Calculated properties

At the a fit to the RPA's screening (on r²SCAN's bands) level, orthorhombic ScAl3N4 (space group Pmn21, #31) shows a reciprocal screening length of 1.38 Å⁻¹.

At the r²SCAN with HSE06 band edges level, an erbium-on-barium substitution (Er_Ba) in hexagonal BaHfSi3O9 (space group P-6c2, #188) shows a zero-phonon line (ZPL) for hole capture at q = 0 of 5.27 eV, a Franck-Condon shift dFC for capture of a hole by a center of charge 0 of 0.90 eV, a mean energy of the phonons coupled to hole capture by a centre of charge 0 of 69 meV, a HR factor S, lower limit (h⁺ capture, charge state 0) of 13.1, a classical barrier for nonradiative hole capture in charge state 0 of 5.28 eV and an emission peak energy for radiative hole capture in charge state 0 of 4.37 eV.

According to r²SCAN with HSE06 band edges, a fluorine-on-selenium substitution (F_Se) in trigonal La2O2Se (lanthanum oxyselenide) (space group P-3m1, #164) (in the growth that favours it most) (remark: further charges may be stable) has a charge-state +1 formation energy (EF at the VB maximum) of -2.27 eV and a charge-state -1 formation energy (EF at the VB maximum) of 4.64 eV.

At the r²SCAN+U+rVV10 level, triclinic Tl2LaMnBr8 (space group P-1, #2) shows a Nv at 300 K of 7.4e+19 cm^-3, a ΔE to next VB (same spin) of 0.10 eV and a depth of the opposite-spin valence-band top below the VBM of 0.03 eV.

At the r2SCAN level, Mg2Si2PAs3 (space group C2) shows a mean interatomic distance between arsenic and its 4 nearest neighbouring atoms of 2.485 angstrom.

At the r²SCAN with HSE06 band edges level, a nitrogen-on-oxygen substitution (N_O) in monoclinic Bi3InMo2O12 (space group C2/c, #15) (site 8f at 0.09 0.48 0.09, in the growth that favours it most) shows a defect formation energy at mid-gap of 2.70 eV.

At the r2SCAN level, tetragonal Sr2Rh4SnBi3 (space group P-4m2, #115) (remark: metallic, and in good metals electrons carry most of the heat) shows a ratio of bulk modulus to shear modulus of 3.89, a speed of sound (longitudinal) of 3.57 km/s, a shear sound velocity of 1.56 km/s, an average sound speed v_avg of 1.76 km/s, a Debye temperature of 183 K and a κL,min of 0.45 W/(m K).

According to r²SCAN+rVV10, Ba4PtHgI2 (space group P2/m) has a calculated band gap with SOC of 0.00 eV.

At the r²SCAN+U level, La2FeCrO6 (space group P21/c) shows a maximum on-site magnetic moment of 3.93 Bohr magnetons, a magnetization of 0.00 T and a magnetic energy difference ΔE = E_other − EFM (lowest-energy other order) of -110 meV per magnetic atom.

According to r2SCAN, rhombohedral Li2ZrTeO6 (space group R3, #146) (remark: signs depend on the cell's orientation) has a r33 (electronic contribution) of 0.72 pm/V, a r13 (electronic contribution) of -0.22 pm/V, a r22 (electronic contribution) of -0.39 pm/V, a r11 (electronic contribution) of -0.10 pm/V, a r41 (electronic contribution) of 0.00 pm/V and a r51 (electronic contribution) of -0.22 pm/V.

According to r²SCAN+U, triclinic CaCo2(PO4)2 (space group P-1, #2) has a paramagnetic Curie–Weiss temperature of 1.1 K.

At the r²SCAN with spin–orbit coupling level, monoclinic Ba2(C2O4)2·7H2O (space group C2/c, #15) shows a r2SCAN band gap with spin-orbit coupling of 4.12 eV.